Calculated properties

According to G0W0 from r2SCAN, monoclinic LiNiO2 (No. 14) (start: r²SCAN) has an exchange splitting of the conduction band minimum from G0W0 on top of r2SCAN of 0.00 eV and an exchange splitting of the valence band maximum from G₀W₀ on top of r²SCAN of 0.00 eV.